{"compound": "LiClF", "space_group": "I4/mmm, No. 139", "method": "PET-MAD-S 1.6 (machine-learned potential)", "volume of the unit cell (Z = 4) [Å³]": 179.2}
{"compound": "Y2PtPdBi2", "space_group": "R3m", "method": "GGA-PBEsol", "unit-cell volume (hexagonal axes, 18 atoms) [Å³]": 437.5}
{"compound": "V5MoRu4", "space_group": "P4/mmm", "method": "r²SCAN", "unit cell volume (Z = 1) [Å³]": 135.1}
{"compound": "TiWCN", "space_group": "R3m, No. 160", "method": "GGA-PBEsol", "cell volume V (hexagonal axes) [Å³]": 118.7, "number of formula units Z": 3, "volume per atom [Å³]": 9.890}
{"compound": "WCo3Al2", "space_group": "P4/mmm", "method": "r²SCAN", "cell volume V (6 atoms) [Å³]": 70.36, "volume per atom [Å³]": 11.73}
{"compound": "Al6GaP4As3", "space_group": "R3m, No. 160", "method": "r²SCAN", "unit cell volume (hexagonal axes) [Å³]": 903.1, "number of formula units Z": 3}
{"compound": "Mg6HgO7", "space_group": "Immm", "method": "GGA-PBEsol", "unit cell volume (Z = 2) [Å³]": 285.3}
{"compound": "mercury molybdenum oxide Hg2Mo2O7", "space_group": "P2/c, No. 13", "method": "r²SCAN", "volume of the unit cell [Å³]": 335.3, "number of formula units Z": 2, "volume per atom [Å³]": 15.24}
{"compound": "intermetallic YScAg4", "space_group": "C2/m, No. 12", "method": "GGA-PBEsol", "volume of the conventional unit cell (12 atoms) [Å³]": 231.3}
{"compound": "ScAlTe2H2", "space_group": "Pmm2, No. 25", "method": "PET-OMat-S (machine-learned potential)", "remark": "doubtful: it relaxed to a cell whose proportions differ from the given one's by over 8%", "cell volume V (6 atoms) [Å³]": 108.2}
{"compound": "HfTiN2O", "space_group": "I4mm, No. 107", "method": "GGA-PBEsol", "unit-cell volume [Å³]": 155.2, "number of atoms in the cell": 10, "volume per atom [Å³]": 15.52}
{"compound": "MnSbO4", "space_group": "P2/c, No. 13", "method": "GGA-PBEsol", "volume of the unit cell [Å³]": 129.4, "number of formula units Z": 2}